Simulation summary

Formula & Space group & Theory & Cell volume V (3 atoms) [Å³] \\
\hline
trigonal IrCu$_{2}$ & P-3m1 & WC & 37.85 \\